Calculated properties

When cubic KMnCl3 (space group #221) is calculated with r²SCAN+U, the magnetic moment is 0.00 Bohr magnetons per atom. We ran DFT (r2SCAN) on tetragonal CoNiAs (space group #129) and found that its DOS near EF (about ±0.2 eV) is 0.301 states/eV per atom and its relative total energy (P-62m phase taken as zero) is -72.52 meV/atom. When orthorhombic Lu(HSeO3)(SeO3)·2H2O (space group #19) is calculated with r²SCAN+rVV10, the average Bader charge of Lu is 2.30 e, the average Bader charge of H is 0.63 e, the average Bader charge of Se is 2.10 e and the average Bader charge of O is -1.21 e. When orthorhombic ZrNiCd (space group #63) is calculated with DFT (r2SCAN), the worst-axis resistivity scaling figure of merit ρ0 × λ is 68.3 ×10⁻¹⁶ Ω m². When trigonal Ta2MoSe4S2 (space group #156) is calculated with r²SCAN+rVV10, the calculated energy gap is 0.00 eV. We ran r²SCAN+rVV10 on monoclinic C13H8Br3CuN2O (space group #7) and found that its C46 is 1.8 GPa. We ran HSE06+D3 on 3R-WS2 (applied [11-20]–[0001] shear of +2.25%) and found that its minimum optical phonon frequency ω_min at the Γ point (imaginary modes negative) is 309.2 cm⁻¹. When orthorhombic PaRuGe (space group #62) is calculated with DFT (r2SCAN), the density ρ is 11.68 g/cm^3, the decomposition energy (negative if stable) is -2 meV/atom, the cohesive energy per atom is 6.21 eV/atom and the Fermi-level density of states is 0.77 per eV per atom. We ran DFT-LDA on hexagonal NbMoS2Se2 (space group #187) and found that its DOS near EF (about ±0.4 eV) is 0.473 states/eV per atom. When the (100) surface of La2NiGa12 (space group P4/nbm) (ending in 2 Ga over 4 Ga) is calculated with DFT (r2SCAN), the WF is 4.39 eV. When rhombohedral Ag3AsS3 (space group #161) is calculated with DFT (r2SCAN), the energy above the ground-state hull is 0.0 meV/atom, the cohesive energy per atom is 3.07 eV/atom and the density ρ is 5.41 g/cm^3. As measured, it has a density of 5.5 g/cm³ (proustite). We ran r²SCAN+rVV10 on monoclinic In3UPu2Te6 (space group #12) and found that its average Bader volume of In is 30.1 Å³, its average Bader volume of U is 24.4 Å³, its average Bader volume of Pu is 23.7 Å³ and its average Bader volume of Te is 42.4 Å³. We ran DFT (r2SCAN) on HfZr4Ag (space group P4/mmm) and found that its total DOS at the Fermi energy calculated with SOC is 1.14 per eV per atom. We ran r²SCAN+rVV10 on tetragonal SrMgBiF (space group #129) (at 300 kelvin) and found that its third-order anharmonic force in classically sampled thermal configurations as a percent of the harmonic force is 21, its % of heat-carrying phonon scattering from 4ph processes is 9 and its tunnelling contribution as a percentage of thermal conductivity is 4. When triclinic Rb3CoF6 (space group #2) is calculated with r²SCAN+U, the average Bader charge of Rb is 0.91 e, the average Bader charge of Co is 1.99 e and the average Bader charge of F is -0.79 e. We ran DFT (r2SCAN) on hexagonal Sc2CSb (space group #194) and found that its mean ε2 over 800–2500 nm (interband only, no Drude term) is 25.